CaCdZnN2 (#156) by DFT (r2SCAN) -> unit cell volume (Z = 1) 70.15 Å³